HSE06 gives Cs2InF5 (P4/mmm) a conventional cell volume of 194.9 Å³ and a number of atoms in the cell of 8.

HSE06 gives Re₂Al (I4/mmm, No. 139) a conventional cell volume (6 atoms) of 84.51 Å³ and a volume per atom of 14.08 Å³.

r2SCAN gives La₃TiO₄Cl₅ (Pnma, No. 62) a conventional cell volume of 1011 Å³, a number of atoms in the cell of 52 and a volume per atom of 19.45 Å³.

r2SCAN predicts that LiAg3Sc4S8 (R-3m) has a conventional cell volume (hexagonal axes, Z = 3) of 916.3 Å³ and a volume per atom of 19.09 Å³.

HSE12s gives MgSc2Se (R-3m) a conventional cell volume (hexagonal axes, Z = 3) of 275.5 Å³ and a volume per atom of 22.95 Å³.

PET-OMat-S (machine-learned potential) predicts that Ca4MgIn3 (R-3m) has a conventional cell volume (hexagonal axes) of 697.7 Å³, a number of atoms in the cell of 24 and a volume per atom of 29.07 Å³.

rev-vdW-DF2 gives Pb2Sc2Se5 (P-3m1) a conventional cell volume (Z = 1) of 237.9 Å³.

r2SCAN+D4 predicts that Al₄Sb₃As (P2₁, No. 4) has a conventional cell volume of 402.6 Å³, a number of atoms in the cell of 16 and a volume per atom of 25.16 Å³.